ordered Au₇Sb₀.₅As₀.₅ (Amm2), 121Sb nuclear gamma resonance (NGR) spectrum
functional: DFT-r2SCAN
isomer shift at Sb nuclei (InSb standard): -3.80 mm/s
quadrupole coupling eQV_zz at the Sb site: 0.78 mm/s
Vzz at the Sb nucleus: -1.77 ×10²¹ V/m²
asymmetry parameter η of the Sb EFG tensor: 0.13

Ag₃SbF₈ (C222), 121Sb nuclear gamma resonance (NGR) spectrum
functional: r2SCAN+rVV10
isomer shift at Sb nuclei (InSb standard): 9.75 mm/s
quadrupole coupling eQV_zz at the Sb site: 2.02 mm/s
Vzz at the Sb nucleus: -4.61 ×10²¹ V/m²
asymmetry parameter η of the Sb EFG tensor: 0.87

La3SnSb (Cmmm), 121Sb Mössbauer spectrum
functional: r2SCAN+rVV10
isomer shift at Sb nuclei (InSb standard): 1.18 mm/s
quadrupole coupling eQV_zz at the Sb site: 2.66 mm/s
Vzz at the Sb nucleus: -6.07 ×10²¹ V/m²
asymmetry parameter η of the Sb EFG tensor: 0.12

PtRb₂Sb₂ (Cmcm), 121Sb nuclear gamma resonance (NGR) spectrum
functional: r2SCAN+rVV10
isomer shift at Sb nuclei (InSb standard): 0.03 mm/s
quadrupole coupling eQV_zz at the Sb site: -9.90 mm/s
Vzz at the Sb nucleus: 22.6 ×10²¹ V/m²
asymmetry parameter η of the Sb EFG tensor: 0.21

KSbP₂Se₆ (P2₁), 121Sb nuclear gamma resonance (NGR) spectrum
functional: r2SCAN+rVV10
isomer shift at Sb nuclei (InSb standard): -6.34 mm/s
quadrupole coupling eQV_zz at the Sb site: 5.59 mm/s
Vzz at the Sb nucleus: -12.7 ×10²¹ V/m²
asymmetry parameter η of the Sb EFG tensor: 0.21

Tl₃SbBr₆ (P2₁/c), 121Sb nuclear gamma resonance (NGR) spectrum
functional: r2SCAN+rVV10
isomer shift at Sb nuclei (InSb standard): -9.63 mm/s
quadrupole coupling eQV_zz at the Sb site: 0.31 mm/s
Vzz at the Sb nucleus: -0.70 ×10²¹ V/m²
asymmetry parameter η of the Sb EFG tensor: 0.52

NdRu4Sb12 (Im-3), 121Sb Mössbauer spectrum
functional: DFT-r2SCAN
isomer shift at Sb nuclei (InSb standard): -0.29 mm/s
quadrupole coupling eQV_zz at the Sb site: 8.38 mm/s
Vzz at the Sb nucleus: -19.1 ×10²¹ V/m²
asymmetry parameter η of the Sb EFG tensor: 0.42

Na₈Sb₂Po (Immm), 121Sb nuclear gamma resonance (NGR) spectrum
functional: r2SCAN+rVV10
isomer shift at Sb nuclei (InSb standard): 1.27 mm/s
quadrupole coupling eQV_zz at the Sb site: 2.25 mm/s
Vzz at the Sb nucleus: -5.13 ×10²¹ V/m²
asymmetry parameter η of the Sb EFG tensor: 0.37